Calculated properties

We ran DFT-r2SCAN on MnPd7Ge2 in I4/mmm and found that its net magnetic moment is 0.00 μB/atom.

We ran DFT-r2SCAN on Ni2RhZn in Cmmm and found that its net magnetic moment is 0.23 μB/atom.